DFT results

We ran r2SCAN with spin–orbit coupling on conduction-band electrons in Sr2LiNH2 (Pnma, orthorhombic) and found that its thermoelectric power (TEP) at 300 K with doping of 1e+18 per cubic centimetre is -637 μV K⁻¹, its thermoelectric power (TEP) at 300 K with doping of 1e+19 per cubic centimetre is -439 μV K⁻¹, its thermoelectric power (TEP) at 300 K with doping of 1e+20 per cubic centimetre is -245 μV K⁻¹ and its thermoelectric power (TEP) at 300 K with doping of 1e+21 per cubic centimetre is -91 μV K⁻¹.
When Ga2Mn2S5 (P63/mmc, hexagonal) is calculated with rev-vdW-DF2 (remark: not the ground state), the average volume per atom is 19.2 Å^3/atom.
When the (100) surface plane of La4N2S3 (Pnnm, orthorhombic) (top layer a half layer of S, then N) is calculated with r²SCAN, the γ_surf is 0.73 J m-2.
When cesium hexafluorostannate (Cs2SnF6) (Fm-3m, cubic) is calculated with PET-MAD-S 1.6+D3(BJ) (machine-learned potential), the average volume per atom is 20.8 Å^3/atom.